TM gives a thin film exposing the (100) face of SrIrNiSb₂ (≈11-Å-thick layer with the outermost Ir substituted by Ru, indices in the ordered crystal's lattice basis) a work function of 3.85 eV.

r2SCAN gives Hf₂AgAu₃ [P4mm, #99] a nearest neighbours (Ag–Au) of 2.86 Å and a nearest neighbours (Hf–Au) of 2.87 Å.

HSE06 predicts that Ni₂AgSn₂ [P3m1, #156] (remark: doubtful: it includes the strain energy of another functional's geometry) has a formation energy of -0.18 eV per atom.

r2SCAN predicts that Ti₆MnGa₂ [P-62m, #189] has a bulk modulus of 98 GPa.

r2SCAN+rVV10 predicts that hexagonal MnBi(10-10) on a cubic Cs₂GeF₆(110) substrate has a shortest distance across of 3.26 Å and an interface dipole of 0.444 eV.

r2SCAN gives the (10-10) surface of CeNi4Zn [P-6m2] a surface energy of 1.64 J/m².

r2SCAN+rVV10 gives R-3m CaCN2(11-20) on P63/mmc MoTe2(0001) a work of separation of 0.364 J/m², a shortest distance across of 3.23 Å and an interface dipole of -0.202 eV.

HSE06 predicts that Pb₂Si [I-4m2, #119] has a density of states within about 0.2 eV of the Fermi level of 0.182 states/eV per atom.

r2SCAN predicts that Ta₂Ru [P-3m1, #164] has an elastic constant (C11) of 391 GPa, an elastic constant (C12) of 172 GPa, an elastic constant (C13) of 189 GPa, an elastic constant (C33) of 372 GPa, an elastic constant (C44) of 134 GPa and an elastic constant (C14) of 30.7 GPa.

r2SCAN+rVV10 predicts that KNaTeBr₆ [P312, #149] has a volume of 34.9 Å³ per atom.

r2SCAN predicts that holmium dodecaboride [Fm-3m, #225] has a superconducting temperature at other mu star without 4f moments (0.10) of 0.13 K and a superconducting temperature at other mu star without 4f moments (0.16) of 0.00 K.

r2SCAN gives Ag migration by the interstitial mechanism in TiO2 (anatase, charge +2, unpaired electrons: 1) (remark: this method missed its lab check) a migration barrier (in all three dimensions) of 0.98 eV.

r2SCAN+rVV10 predicts that NpTeI [Pmmn, #59] has a formation energy of -1.34 eV per atom.

r2SCAN with the coupling to phonons predicts that Nd₅AsS₅ [C2/m, #12] has a Sommerfeld coefficient γ in r2SCAN, with any correction for spin-orbit coupling of 9.38 mJ/(mol K²).

r2SCAN0 predicts that rock-salt strontium oxide has a static dielectric constant of 15.3. Measurements on it find a static permittivity of 13.3 (273 K, at 2 MHz).

r2SCAN shifted to the HSE06 gap predicts that Tl₂PbTa₂O₇ [I4/mmm, #139] has a refractive index at long wavelengths of 2.36, an electronic permittivity of 5.56, a refractive index at 589 nm of 2.46, a birefringence at long wavelengths of 0.002, a birefringence at 589 nm of 0.017 and a Abbe number of 18.

r2SCAN predicts that Tb3Si2O6Cl5 [C2/m] (remark: 4f levels left out) has an energy above hull of 0.0 meV/atom and a density of 4.27 g/cm³.

r2SCAN+U predicts that nickel selenate [C2/c, #15] has a bulk over shear modulus of 1.40, a longitudinal sound speed of 3.49 km/s, a transverse sound speed of 2.11 km/s, a mean sound speed of 2.33 km/s, a Debye temperature of 289 K and a minimum lattice thermal conductivity of 0.74 W/(m K).

r2SCAN+U+rVV10 predicts that lindbergite (MnC₂O₄·2H₂O) has a mean Bader charge (Mn) of 1.60 e, a mean Bader charge (H) of 0.64 e, a mean Bader charge (C) of 1.75 e and a mean Bader charge (O) of -1.27 e.

HSE06+SOC predicts that holes in La2ZnO4 [C2/m] has a Seebeck coefficient at 300 K (doping 1e+18 per cm³) of 710 μV/K, a Seebeck coefficient at 300 K (doping 1e+19 per cm³) of 512 μV/K, a Seebeck coefficient at 300 K (doping 1e+20 per cm³) of 318 μV/K and a Seebeck coefficient at 300 K (doping 1e+21 per cm³) of 141 μV/K.

r2SCAN+U+rVV10 gives CuMn₅O₁₂ [C2/m, #12] an energy above hull of 150 meV/atom and a density of 4.71 g/cm³.

r2SCAN predicts that KSmPdO₃ [C2/m, #12] has a mean Bader charge (K) of 0.82 e, a mean Bader charge (Sm) of 2.16 e, a mean Bader charge (Pd) of 0.75 e and a mean Bader charge (O) of -1.24 e.

r2SCAN predicts that SrCa2Ni [C2/m] has an energy above hull of 61 meV/atom, a cohesive energy of 2.66 eV/atom and a density of 2.77 g/cm³.

HSE06 predicts that a tetragonal AlGaAs₂(001) [zincblende (100)]/tetragonal ZnSnP₂(100) junction, lattice match 2 (remark: not checked against measurements) has a valence offset (film less substrate) of 0.11 eV and a conduction offset (film less substrate) of 0.15 eV.